Calculated properties

When the Sc(10$\bar{1}$0)/1L-Bi$_{2}$Te$_{3}$ contact is calculated with r²SCAN+rVV10 (remark: the sheet didn't stay whole), the work of adhesion W$_{adh}$ for rigid separation is 4.371 J m-2, the interlayer distance is 1.442 Å, the WF of the contact is 3.652 eV and the vacuum level with the sheet relative to that without it is 1.011 eV.